Calculations on Zr4SnN3 [No. 194] with r2SCAN (remark: metallic, and in good metals electrons carry most of the heat) yield a B/G ratio of 1.75, a longitudinal acoustic velocity of 6.69 km s⁻¹, a transverse speed of sound of 3.81 km s⁻¹, a mean sound velocity vm of 4.23 km s⁻¹, a Debye characteristic temperature of 515 K and an amorphous limit of the lattice thermal conductivity of 1.3 W/(m·K).

With r2SCAN+rVV10, we obtain for Ni(111) deposited on Cu(111) a W_sep of 4.22 J m⁻², a minimum distance across the interface d_min of 2.48 Å and a junction contact potential of -0.09 eV.

Calculations on TaVNi6 [No. 65] (ε_[100] = +2%, uniaxial) with r2SCAN yield a lowest optical phonon frequency at Γ (imaginary shown as negative) of 111.1 1/cm.

Calculations on Hf3Pd4Bi2Sb2 [No. 121] with r2SCAN yield a B/G ratio of 2.55, a longitudinal acoustic velocity of 3.97 km s⁻¹, a transverse speed of sound of 2.01 km s⁻¹, a mean sound velocity vm of 2.26 km s⁻¹, a Debye characteristic temperature of 235 K and an amorphous limit of the lattice thermal conductivity of 0.54 W/(m·K).

Calculations on SrNb2O6 [C2/m] with LDA (remark: doubtful: it includes the strain energy of another functional's geometry) yield a heat of formation of -3.23 eV per atom.

With r2SCAN+rVV10 and r2SCAN, we obtain for β-ThCl4 a valence-band Fröhlich constant of 4.04, a hole polaron binding energy of 126 meV and a mean polar LO phonon energy of 29 meV.

Calculations on Nb 3d in M-Nb2O5 [No. 139] (reference: niobium, in space group 229) with r2SCAN yield a binding energy below the valence band edge of 205.01 eV, a shift in binding energy of 2.71 eV, an initial-state core-level shift of 0.87 eV and a screening correction to the initial-state core-level shift of 1.85 eV.

Calculations on the (1 0 0) surface of YSc [No. 51] (YSc-terminated, with YSc beneath) with r2SCAN yield a site-projected magnetic moment of the outermost Y atoms of 0.15 μ_B and a site-projected magnetic moment of the outermost Sc atoms of 0.25 μ_B.